DFT (PBE) run on Fe2B (diiron boride) [I4/mcm] finished: net moment m per formula unit = 3.08 Bohr magnetons
hybrid DFT (HSE06) run on GaAl3P4 [P-43m] finished: magnetic moment per formula unit = 0.00 μB
DFT (r2SCAN) run on ScMgSi [P-62m] finished: total spin moment = 0.88 μB/formula unit
DFT (LDA) run on MnPdNiGa [I-4m2] (remark: another spin order may be lower) finished: net moment = 3.93 μB/formula unit
DFT (PBEsol) run on MnRuPtNi5 [Immm] (remark: another spin order may be lower) finished: magnetic moment = 7.65 μB/formula unit
r²SCAN+rVV10 run on Zn15PtTe16 [I-42m] finished: total spin moment = 0.00 μB per formula unit
LAK run on TaCoNi2Al4 [P4/mmm] (remark: another spin order may be lower) finished: total spin moment per formula unit = 1.51 μB
r²SCAN+U run on Ni2MnTi3(PO4)6 [R3] finished: total spin moment = 0.00 μB/formula unit
r²SCAN+rVV10 run on Th2SiTe2 [R-3m] finished: total spin moment = 0.00 μB per formula unit
DFT (r2SCAN) run on Ba3La2Sb3 [P63/mcm] finished: total magnetic moment per formula unit = 0.00 μB
DFT (r2SCAN) run on Fe2Co3 [P3m1] (remark: another spin order may be lower) finished: total spin moment per formula unit = 10.91 μB
hybrid DFT (HSE06) run on Zn2VSe4 [I-4] (remark: another spin order may be lower) finished: total spin moment = 1.00 μB per formula unit